DFT results

Hf7O4N6Cl2 [P-3m1]; PBE; total magnetic moment 0.00 μB/formula unit
MnPdAu2 [I-4m2]; r2SCAN; total magnetic moment 4.53 μB/formula unit
LiLaAlPN4 [I-4]; HSE06; total magnetic moment 0.00 μB/formula unit
Dy2O2(O2) [P-3m1]; r2SCAN (remark: 4f moments left out); total magnetic moment 0.00 μB/formula unit